Within PBEsol, scandium monosulphide (ScS) in P6̄m2 is found to have a softest optical mode frequency at q = 0 (negative if unstable) of 296.9 cm^-1, an isotropically averaged linear thermal expansion coefficient (TEC) at room temperature of 10.45 ppm/K, a linear thermal expansion coefficient perpendicular to the c axis at room temperature of 10.96 ppm/K, a CTE ∥ c at room temperature of 9.441 ppm/K, a Grüneisen parameter at room temperature of 1.491 and a constant-pressure heat capacity (Cp) at room temperature of 47.06 J/(mol K).